compound  space group  system  method  result
Al3Ga2N3P2  R3m, #160  -  MS-B86bl  electronic DOS in a window of about ±0.2 eV centered on the Fermi energy 0.062 states/eV per atom
Au5GeZn4  P4/mmm, #123  4 GPa  DFT (PBEsol)  electronic DOS in a window of about ±0.2 eV centered on the Fermi energy 0.227 states/eV per atom
Zr3Co4Zn  R-3m  -  DFT (r2SCAN)  electronic DOS in a window of about ±0.2 eV centered on the Fermi energy 0.409 states/eV per atom; spin polarization near the Fermi level 36.26 %; highest spin moment of any atom 1.230 μ_B
Ag2CuW  P4/mmm, #123  -  DFT (LDA)  electronic DOS in a window of about ±0.2 eV centered on the Fermi energy 0.562 states/eV per atom